Simulation summary

orthorhombic TaVGe (Pnma)
functional: r²SCAN
volume of the unit cell: 181.6 Å³
number of atoms in the cell: 12
volume per atom: 15.13 Å³

Co3Cu (I4/mmm)
functional: PBEsol
unit cell volume: 85.87 Å³
number of atoms in the cell: 8
volume per atom: 10.73 Å³